Calculated properties

Sc2TeSe2 in Immm | r2SCAN+rVV10 | Sc 3d electron count per atom (filled states) 1.7 | Te 5s electron count per atom (filled states) 1.7 | centroid of the occupied Te 5s PDOS (E_VBM = 0) -10.58 eV | Te 5p electron count per atom (filled states) 4.7 | centroid of the occupied Te 5p PDOS (E_VBM = 0) -1.99 eV | Se 4p electron count per atom (filled states) 4.7
monoclinic ZrSrTl2Se4 in P2/m | r2SCAN shifted to the HSE06 gap+SOC | theoretical onset–gap separation (E_onset − E_gap) 1.03 eV | threshold energy for direct absorption of 10 per micrometer 2.07 eV | direct optical absorption coefficient α at λ = 589 nm 11 per μm | ideal solar cell efficiency for a 0.5 μm thick absorber with direct absorption only 7.2 %
rhombohedral MoTe3S8 in R-3m | HSE06 (remark: doubtful: it includes the strain energy of another functional's geometry) | formation energy from the elements 0.00 eV atom⁻¹
monoclinic BiPt2Pd4 in C2/m | r²SCAN | total DOS at the Fermi energy calculated with SOC 0.87 per eV per atom
monoclinic Al2CaO4 in P21/c | r²SCAN | second-order elastic constant C11 119 GPa | second-order elastic constant C12 45.6 GPa | second-order elastic constant C13 65.1 GPa | second-order elastic constant C22 172 GPa | second-order elastic constant C23 61.4 GPa | second-order elastic constant C33 202 GPa
K2CeYTe4 in P2/m | r2SCAN+rVV10 | electron m* (∥ a) 8.1 m₀ | electron effective mass along b 10 m₀ | electron effective mass perpendicular to the ab plane 44 m₀
tetragonal Ag2Sr2TeSeF2 in P4mm | r²SCAN | bulk modulus B 55 GPa
orthorhombic In4BaSe7 in Pmn21 | r2SCAN+rVV10 | mass density 5.34 g cm⁻³ | E_compound − E_competing phases 33 meV per atom | cohesive energy per atom 3.61 eV atom⁻¹
tetragonal Al4AuPd in P4/mmm | r²SCAN (remark: metallic, and in good metals electrons carry most of the heat) | B/G ratio 2.86 | v_l 5.18 km s⁻¹ | speed of sound (transverse waves) 2.53 km s⁻¹ | Debye-averaged speed of sound 2.84 km s⁻¹ | Debye temperature θ_D 325 K | theoretical minimum κ_L 0.84 W/mK
trigonal CrTeSe in P3m1 | r2SCAN+rVV10 (remark: metallic, and in good metals electrons carry most of the heat) | B/G ratio 2.39 | v_l 3.14 km s⁻¹ | speed of sound (transverse waves) 1.63 km s⁻¹ | Debye-averaged speed of sound 1.82 km s⁻¹ | Debye temperature θ_D 190 K | theoretical minimum κ_L 0.44 W/mK
orthorhombic SnSO4 in Pnma | HSE06 | theoretical direct band gap 5.41 eV | theoretical E_g^SOC 5.23 eV | theoretical lowest direct bandgap including spin-orbit interaction 5.38 eV
monoclinic C7HClKNO4 in P21/c | r2SCAN+rVV10 | average electron effective mass 5.20 m₀
tetragonal Al2SbAs in P-421m, 2 + 2 superlattice | PBEsol | formation energy from the elements -0.19 eV atom⁻¹
monoclinic CrSr2O5 in C2/m | r²SCAN | r2SCAN band gap without spin-orbit coupling 1.10 eV
Sr2PdZnAl6 in R-3 | r²SCAN | Sr 4d partial density of states at the Fermi level per eV per Sr atom 0.23 | Pd 4d partial density of states at the Fermi level per eV per Pd atom 0.061 | Zn 3d partial density of states at the Fermi level per eV per Zn atom 0.012 | Al 3p partial density of states at the Fermi level per eV per Al atom 0.17
monoclinic Li4NiV3P4O16 in Pm | r2SCAN+U | mean Bader atomic volume of lithium 3.0 Å^3 | mean Bader atomic volume of nickel 9.4 Å^3 | mean Bader atomic volume of vanadium 10.6 Å^3 | mean Bader atomic volume of phosphorus 2.8 Å^3 | mean Bader atomic volume of oxygen 13.9 Å^3
tetragonal Al2PdNi in P4/mmm | r²SCAN | avg. Bader charge (Ni) -1.89 e | avg. Bader charge (Pd) -1.73 e | avg. Bader charge (Al) 1.81 e
tetragonal Mg3CaSiN4 in I41/a, V_{Si} defect, in the growth that favours it most | r2SCAN with HSE06 band edges (remark: further charges may be stable) | defect formation energy ΔH_D,q (q = +4, E_F = E_V) 1.68 eV | defect formation energy ΔH_D,q (q = +3, E_F = E_V) 2.32 eV | defect formation energy ΔH_D,q (q = +2, E_F = E_V) 3.15 eV | defect formation energy ΔH_D,q (q = +1, E_F = E_V) 4.56 eV | defect formation energy ΔH_D,q (q = 0, E_F = E_V) 6.78 eV | defect formation energy ΔH_D,q (q = -1, E_F = E_V) 8.69 eV
monoclinic Np2MnTl2Se6 in C2/m | r2SCAN+rVV10 shifted to the HSE06 gap | refractive index at 589 nm in a direction 45° from the b axis 2.95 | refractive index at 589 nm at 28° to the c axis 3.09 | refractive index at 589 nm in another direction 45° from the b axis 3.23
monoclinic Ga3Ag8 in C2/m | r²SCAN | interband imaginary permittivity ε″ at 3 eV 6.7 | interband imaginary permittivity ε″ at 5 eV 3.7
orthorhombic RuNbTe4 in Pmn21 | r2SCAN+rVV10 | mean Bader atomic volume of ruthenium 16.9 Å^3 | mean Bader atomic volume of niobium 14.7 Å^3 | mean Bader atomic volume of tellurium 30.9 Å^3
Fe4As3PSe4 in P1, P1 order with 40% unlike pairs | r²SCAN | energy measured from that of the P1 ordering with an unlike-pair fraction of 50% -0.753 meV per atom
tetragonal Ni2RhLu3 in P4/mmm | AM05 | average DOS within approximately ±0.2 eV of the Fermi level 0.582 states/eV per atom
rhombohedral AcKPo2 in R-3m | r2SCAN+rVV10 | average volume per atom 43.1 Å³ per atom
tetragonal TiHfSi in I4/mmm | mBEEF | formation energy from the elements -0.68 eV atom⁻¹
WC(10-10)/MgF2(100) junction | r2SCAN+rVV10 (remark: this method failed a lab check: work of separation) | W_sep 0.26 J/m²
monoclinic Sn5C4Ge in Cm | PBEsol (remark: without LO-TO splitting) | highest optical phonon frequency at Γ 598 cm⁻¹
monoclinic NbCrTe5 in P21/m | r2SCAN+rVV10 | largest sphere-integrated spin magnetisation 3.09 μB
rhombohedral InBi3Na4Te8 in R-3m | r2SCAN+rVV10 | avg. Bader charge (Na) 0.84 e | avg. Bader charge (Bi) 0.88 e | avg. Bader charge (In) 0.97 e | avg. Bader charge (Te) -0.88 e
orthorhombic ZrHf3Ge2 in Fmm2 | r²SCAN | absorption cross section per particle volume (C_abs/V) for a small sphere immersed in water, 400 to 700 nm 13 μm²/μm³ | absorption cross section per particle volume (C_abs/V) for a small sphere immersed in water, 700 to 1350 nm 5.4 μm²/μm³
monoclinic VSc5N6 in C2/m | r²SCAN | second-order elastic constant C44 149 GPa | second-order elastic constant C55 141 GPa | second-order elastic constant C66 156 GPa | second-order elastic constant C15 29.3 GPa | second-order elastic constant C25 -24.5 GPa | second-order elastic constant C35 13.4 GPa
orthorhombic GaHo3O6 in Cmc21 | r²SCAN | refractive index for light polarized along the a axis 1.955 | refractive index for light polarized along the b axis 1.952 | n (E ∥ c) 1.990